HoB₁₂H₁₂ (space group C2/c, #15)
functional: HSE06
remark: 4f levels left out
calculated E_gap: 1.44 eV

PtRh₂LaB (space group P4/mmm, #123)
functional: PET-OMat-S (machine-learned potential)
C44: 32.77 GPa
Poisson's ratio ν_H in the Hill approximation: 0.358
longitudinal wave velocity of the polycrystalline aggregate: 4.543 km s⁻¹
polycrystalline shear wave velocity: 2.135 km s⁻¹
Debye temperature (elastic): 283.4 K